compound, system, method, result
corundum-type Co2O3, spin polarization neglected, GGA-PBE, volume 9 Å³/atom
rutile-type RhO2, -, GGA-PBE, lowest optical phonon at the zone centre (negative if imaginary) 132.0 cm⁻¹